Computed values

compound, space group, system, method, remark, result
orthorhombic TaWNi intermetallic, Ima2, -, MACE-MPA-0 (machine-learned potential), -, cell volume per atom 14.9 Å3/atom
triclinic Y2Co(SO4)2(TeO3)2, P-1, -, r²SCAN+U, -, 5p-projected electron count per Te site in the occupied bands 1.9; centroid of the occupied Te 5p PDOS (E_VBM = 0) -4.42 eV; 3p-projected electron count per S site in the occupied bands 1.2; centroid of the occupied S 3p PDOS (E_VBM = 0) -7.17 eV; 2p-projected electron count per O site in the occupied bands 4.9; centroid of the occupied O 2p PDOS (E_VBM = 0) -3.42 eV
Ca2ScAlO, P4/mmm, -, r2SCAN, -, heat of formation -1.40 eV per atom
Ca3Au, Cmcm, -, r2SCAN, -, "ω_p 3.68 eV; √⟨v_F²⟩ 4.58 ×10⁵ m/s; ρ_0 × λ 17.9 ×10⁻¹⁶ Ω m²; smallest intraband plasma frequency 3.21 eV; ω_p,max 4.08 eV; ρλ product along the best axis 14.9 ×10⁻¹⁶ Ω m²"
orthorhombic La3CuO2S3, Pnma, -, r2SCAN, -, specific heat at constant volume at 298 K 0.333 J/(g K)
tetragonal lanthanum iridium gold antimonide (La2Ir3AuSb4), P-4m2, -, r2SCAN, -, "ε″ (interband, 0.5 eV) 49; ε″ (interband, 0.75 eV) 28; ε″ (interband, 1 eV) 21; ε″ (interband, 1.25 eV) 18; ε″ (interband, 1.5 eV) 15; ε″ (interband, 2 eV) 12"
tetragonal lanthanum tin oxide (La2SnO2), I4/mmm, -, HSE06, -, theoretical energy gap 0.00 eV
polar orthorhombic HfO2, Pca2_1, magnesium at the hafnium position, HSE06, the host may rearrange around Mg_Hf(+1), total magnetization for charge state q = +1 1 Bohr magnetons
monoclinic RuNF2, C2/c, -, r²SCAN+rVV10, -, theoretical density 5.29 g/cm3; decomposition energy (negative if stable) 49 meV atom⁻¹; cohesive energy 4.52 eV per atom
monoclinic AgZn3Al intermetallic, Cm, -, r2SCAN, -, heat of formation 0.01 eV per atom
monoclinic strontium calcium lanthanum selenide (SrCaLa2Se4), P2/m, -, r²SCAN+rVV10, -, magnitude of e²qQ/h at the Ca site 0.106 MHz; position of the highest-frequency peak in the calcium NQR spectrum 0.023 MHz
monoclinic Ca2Ni intermetallic, C2/m, -, r²SCAN+rVV10, -, "ω_p 2.91 eV; √⟨v_F²⟩ 3.98 ×10⁵ m/s; ρ_0 × λ 25.5 ×10⁻¹⁶ Ω m²; smallest intraband plasma frequency 2.56 eV; ω_p,max 3.22 eV; ρλ product along the best axis 22.0 ×10⁻¹⁶ Ω m²"